Computed values

Within DFT-r2SCAN, TiTcC₂ (P6₃/mmc) is found to have a volume of the unit cell of 79.04 Å³, a number of atoms in the cell of 8 and a volume per atom of 9.880 Å³.
YPd₁₂Bi₃ (P4/mmm) was studied in DFT-r2SCAN, where its volume of the unit cell equals 275.4 Å³ and its number of formula units Z equals 1.
Ga₃AlNAs₃ (Cm) was studied in GFN1-xTB (tight binding), where its volume of the unit cell (Z = 2) equals 324.1 Å³.
Li8ON2 (R-3m) was studied in DFT-HSE06, where its volume of the unit cell (hexagonal axes) equals 273.2 Å³ and its number of atoms in the cell equals 33.
Within DFT-PBEsol, Cs3TlF4 (R3m) is found to have a volume of the unit cell (hexagonal axes) of 617.4 Å³ and a number of atoms in the cell of 24.
NaCl-type sodium iodide was studied in DFT (LDA), where its volume of the unit cell equals 248.9 Å³, its number of atoms in the cell equals 8 and its volume per atom equals 31.11 Å³.
Within DFT-r2SCAN, 3C-elemental silver is found to have a volume of the unit cell (4 atoms) of 69.43 Å³.
V₅Cr (Cmmm) was studied in DFT-PBEsol, where its volume of the unit cell equals 151.2 Å³, its number of formula units Z equals 2 and its volume per atom equals 12.60 Å³.
Within SOGGA, Ti₄Cu (I4/m) is found to have a volume of the unit cell (10 atoms) of 154.3 Å³.
SiSn₃O₈ (C2/m) was studied in DFT-r2SCAN, where its volume of the unit cell equals 262.4 Å³ and its number of formula units Z equals 2.
wurtzite cadmium selenide was studied in PET-OMAD-S+D3(BJ) (machine-learned potential), where its volume of the unit cell equals 109.0 Å³ and its number of formula units Z equals 2.
Ti₃₃GeSi₁₄ (F222) was studied in DFT-r2SCAN, where its volume of the unit cell (Z = 4) equals 3003 Å³.
Within DFT-HSE06, BaMnSn (P4/nmm) is found to have a volume of the unit cell of 191.0 Å³ and a number of formula units Z of 2.
Within MACE-MPA-0 (machine-learned potential), CaB2TiO6 (R-3c) is found to have a volume of the unit cell (hexagonal axes) of 651.7 Å³ and a number of atoms in the cell of 60.
Within DFT-HSE06, ordered NbW₀.₅Mo₀.₅ (P4mm) is found to have a volume of the unit cell (4 atoms) of 66.24 Å³ and a volume per atom of 16.56 Å³.
Within MACE-MPA-0 (machine-learned potential), NbSi (Pnma) is found to have a volume of the unit cell of 122.1 Å³, a number of formula units Z of 4 and a volume per atom of 15.26 Å³.
Fe₃RhIr₂ (Cmmm) was studied in DFT-r2SCAN, where its volume of the unit cell (12 atoms) equals 159.8 Å³.
vanadium(III) fluoride (VF₃) (Fd-3m) was studied in DFT-r2SCAN, where its volume of the unit cell equals 1110 Å³ and its number of atoms in the cell equals 64.
Fe₄CoPd₂Ni (I4/mmm) was studied in DFT-PBEsol, where its volume of the unit cell equals 192.5 Å³, its number of formula units Z equals 2 and its volume per atom equals 12.03 Å³.
ScInGaAlS₆ (R3) was studied in DFT-PBE, where its volume of the unit cell (hexagonal axes, 30 atoms) equals 602.3 Å³ and its volume per atom equals 20.08 Å³.
Cd₆SSe₄Te (P3m1) was studied in DFT-r2SCAN, where its volume of the unit cell equals 281.4 Å³ and its number of formula units Z equals 1.
Within DFT-PBEsol, La₂Ni₂SnSiN₂ (P4mm) is found to have a volume of the unit cell of 130.2 Å³ and a number of atoms in the cell of 8.
Within DFT-r2SCAN, Na₄NpSe₅ (I4/m) is found to have a volume of the unit cell of 506.6 Å³ and a number of atoms in the cell of 20.
Cu₂Zn₃S₄ (P-4m2) was studied in r2SCAN+rVV10, where its volume of the unit cell equals 158.2 Å³, its number of formula units Z equals 1 and its volume per atom equals 17.58 Å³.
Hf₅Ir₂Cu₃AlSn₄ (Imm2) was studied in DFT-r2SCAN, where its volume of the unit cell equals 597.3 Å³ and its number of formula units Z equals 2.
Mg₆Se₅S (C2/m) was studied in DFT-r2SCAN, where its volume of the unit cell (24 atoms) equals 477.6 Å³ and its volume per atom equals 19.90 Å³.
Within HSEsol, Rb₂Pt₃S₄ (Fmmm) is found to have a volume of the unit cell of 891.4 Å³ and a number of formula units Z of 4.
half-Heusler YbPtSb was studied in r2SCAN+rVV10, where its volume of the unit cell (Z = 4) equals 279.2 Å³ and its volume per atom equals 23.27 Å³.
LiAl3 (I4/mmm) was studied in RPBE, where its volume of the unit cell (Z = 2) equals 134.4 Å³.
Fe₂CoAlC (P4/mmm) was studied in DFT (LDA) (remark: doubtful), where its volume of the unit cell equals 48.70 Å³ and its number of atoms in the cell equals 5.
Cd₂Zn₂STe₃ (Amm2) was studied in DFT (LDA), where its volume of the unit cell equals 447.4 Å³ and its number of atoms in the cell equals 16.
Within PET-MAD-S 1.6 (machine-learned potential), Be2SiCN4 (I212121) is found to have a volume of the unit cell of 238.9 Å³, a number of formula units Z of 4 and a volume per atom of 7.466 Å³.